According to r2SCAN+rVV10, Sn2MoHfSe8 (C2/m) has a shortest distance from Mo to its first shell of neighbours of 2.592 Å and a longest distance from Mo to its first shell of neighbours of 2.611 Å.